DFT results

Calculations on Tc2SnF8 [C2/m, monoclinic] with r2SCAN+rVV10 yield an absolute local spin moment on Tc including SOC of 0.93 Bohr magnetons.

Calculations on CrFr3H6 [Fm-3m, cubic] with r2SCAN yield an absolute local spin moment on Cr including SOC of 2.18 Bohr magnetons.

With r2SCAN, we obtain for Ir3Ni [R-3m, rhombohedral] an absolute local spin moment on Ni including SOC of 0.64 Bohr magnetons and a total spin moment (SOC included) of 0.73 μB per formula unit.

With r2SCAN+rVV10, we obtain for NpTlBr6 [C2/m, monoclinic] an absolute local spin moment on Np including SOC of 2.18 Bohr magnetons.

Calculations on NpCdPb2O6 [P2_1/c, monoclinic] with r2SCAN+U yield an absolute local spin moment on Np including SOC of 0.93 Bohr magnetons.

Calculations on K2Np3VO12 [C2/m] with r2SCAN yield an absolute local spin moment on Np including SOC of 0.91 Bohr magnetons, an absolute local spin moment on V including SOC of 0.72 Bohr magnetons and a total spin moment (SOC included) of 1.94 μB per formula unit.

With r2SCAN, we obtain for NiUSb2 [P4/nmm, tetragonal] an absolute local spin moment on U including SOC of 2.23 Bohr magnetons.

With r2SCAN+rVV10, we obtain for Hf2PaSe6 [C2/m, monoclinic] an absolute local spin moment on Pa including SOC of 0.61 Bohr magnetons and a total spin moment (SOC included) of 0.86 μB per formula unit.

With r2SCAN, we obtain for CeAgAu [P-6m2] an absolute local spin moment on Ce including SOC of 1.11 Bohr magnetons and a total spin moment (SOC included) of 1.33 μB per formula unit.

With r2SCAN, we obtain for TaMn3Li4S8 [R-3m, rhombohedral] an absolute local spin moment on Mn including SOC of 4.09 Bohr magnetons and a total spin moment (SOC included) of 4.61 μB per formula unit.

With r2SCAN, we obtain for Ba2Sr6RhAu [Fm-3m] an absolute local spin moment on Ba including SOC of 0.15 Bohr magnetons, an absolute local spin moment on Rh including SOC of 0.19 Bohr magnetons and a total spin moment (SOC included) of 1.08 μB per formula unit.

Calculations on CrPt6Ag [P4/mmm] with r2SCAN yield an absolute local spin moment on Cr including SOC of 2.91 Bohr magnetons.